When Ca₂Cu₇Al₃ (space group P2/m, No. 10) is calculated with r²SCAN, the total spin moment is 0.00 μB/formula unit. When rhombohedral BiFeO₃ (space group R3c, No. 161) is calculated with r2SCAN+rVV10, the total spin moment is 0.00 μB/formula unit. When ScCo₃Be₂ (space group P6/mmm, No. 191) is calculated with GGA-PBE, the total spin moment is 2.26 μB/formula unit. We ran r²SCAN on Fe₇Co₁₁ (space group Cmmm, No. 65) and found that its total spin moment is 41.11 μB/formula unit. When Mo₃Se₄ (space group R-3, No. 148) is calculated with r²SCAN, the total spin moment is 0.00 μB/formula unit. When Rh₃O₅(OH) (space group Pmn2₁, No. 31) is calculated with r²SCAN (remark: the magnetic order is undecided), the total spin moment is 1.92 μB/formula unit. We ran r²SCAN on Mn₂Rh₃Ge (space group P-3m1, No. 164) and found that its total spin moment is 9.12 μB/formula unit. We ran r²SCAN on GaHfHO3 (space group Pbca) and found that its total spin moment is 0.00 μB/formula unit. When DyTaOs₂ (space group Fm-3m, No. 225) is calculated with r²SCAN (remark: 4f moments left out), the total spin moment is 0.00 μB/formula unit. We ran r²SCAN on Tm₂In (space group P6₃/mmc, No. 194) (remark: 4f moments left out; the magnetic order is undecided) and found that its total spin moment is 0.61 μB/formula unit. We ran r2SCAN+rVV10 on Cs₂Cd₃TeS₃ (space group Pna2₁, No. 33) and found that its total spin moment is 0.00 μB/formula unit. When ThCr2Si2-type LaCo₂P₂ is calculated with GGA-PBEsol (remark: other calculations of this phase find no net moment), the total spin moment is 0.84 μB/formula unit. When SnVAsO₆ (space group P312, No. 149) is calculated with r2SCAN+SOC (remark: not the ground state), the total spin moment is 1.97 μB/formula unit. When Cr₂TiO₅ (space group C2/c, No. 15) is calculated with r2SCAN+U, the total spin moment is 0.00 μB/formula unit. When BaCaRu₂O₆ (space group P4/mmm, No. 123) is calculated with GGA-PBEsol (remark: another spin order may be lower), the total spin moment is 3.45 μB/formula unit. We ran r2SCAN+rVV10 on Pt₂Se₃S (space group P-3m1, No. 164) and found that its total spin moment is 0.00 μB/formula unit.